First-principles data

Compound & Space group & Case & Functional & Remark & Result \\
\hline
Cu$_{2}$CdGeTeSe$_{3}$ & #8 & - & r²SCAN+rVV10 & - & density 5.84 g/cm³; decomposition energy (negative if stable) 17 meV atom⁻¹; cohesive energy 3.37 eV per atom \\
C$_{8}$H$_{16}$N$_{2}$O$_{6}$ & #14 & - & r²SCAN+rVV10 & - & N 2p electron count per atom (filled states) 3.4; centre of gravity of the occupied N 2p states with respect to the top of the valence band -7.81 eV \\
MgCdZn$_{4}$Te$_{6}$ & #156 & - & PBEsol & - & lowest optical phonon frequency at Γ (imaginary shown as negative) 20.87 cm⁻¹ \\
K$_{2}$LiSb & #216 & - & optB88-vdW & - & lowest optical phonon frequency at Γ (imaginary shown as negative) 90.98 cm⁻¹ \\
Sr$_{3}$AcFe$_{2}$O$_{8}$ & #38 & - & r²SCAN+U shifted to the HSE06 gap & - & calculated absorption onset relative to the band gap 0.03 eV; direct absorption edge (α = 10 μm⁻¹) 0.99 eV; 589 nm absorption coefficient due to k-conserving transitions 5.2 per μm; η$_{max}$ of an ideal 0.5 μm thick solar cell (direct transitions only) 29.9 % \\
Cu$_{2}$TiSe$_{3}$ & #12 & Cu-on-Ti antisite defect (Cu$_{\mathrm{Ti}}$) & r²SCAN with HSE06 band edges & further charges may be stable & number of unpaired spins in charge state -1 0.00; number of unpaired spins in charge state -2 1 \\
NbSiTe & P4/nmm & - & r²SCAN+rVV10 & - & ħω_p (intraband, unscreened) 3.51 eV; lowest of the three principal unscreened plasma energies 1.71 eV; first (lowest) plasmon energy 18.81 eV; percentage of solar radiation absorbed by an opaque slab 57 %; visible light transmittance of a 10 nm film 32 %; hyperbolic spectral bandwidth Δ(ħω) 0.00 eV \\
Ca$_{2}$LaSbO$_{6}$ & #14 & (001) face, O-terminated, with Ca beneath, from the bulk band edges & r²SCAN & - & surface IP 4.92 eV \\
BaAgCmSe$_{3}$ & #63 & - & HSE06 & - & calculated E$_{g}$ (direct) 2.40 eV; calculated SOC-corrected band gap 1.99 eV \\
Ba$_{4}$Bi$_{2}$O & #107 & - & HSE06 + SOC & - & electron effective mass 0.21 mₑ \\
Sc$_{6}$CuTe$_{2}$ & #189 & - & r²SCAN & - & shear elastic modulus 48.0 GPa; elastic modulus 119 GPa; Poisson's ratio σ 0.24; density 4.95 g/cm³; K 75.7 GPa; elastic anisotropy index Aᵁ 0.17 \\
Ba$_{2}$CuUO$_{6}$ & #87 & - & r²SCAN shifted to the HSE06 gap & - & direct absorption edge (α = 1 μm⁻¹) 3.28 eV; calculated absorption onset relative to the band gap 0.12 eV; direct absorption edge (α = 10 μm⁻¹) 4.17 eV; 589 nm absorption coefficient due to k-conserving transitions 0.00 per μm; η$_{max}$ of an ideal 0.5 μm thick solar cell (direct transitions only) 2.0 % \\